Computed values

Compound; Space group; Functional; Result
Si2GeSn; Fmm2; GFN1-xTB (tight binding); "unit cell volume 415.0 Å³; number of formula units Z 4"
Mg2Ge2P3Sb; C2; SevenNet-l3i5 (machine-learned potential); "unit cell volume (16 atoms) 395.6 Å³; volume per atom 24.73 Å³"